Computed values

At the r2SCAN+rVV10 level, scheelite lithium lutetium fluoride shows a volume of the unit cell of 270.7 Å³ and a number of atoms in the cell of 24.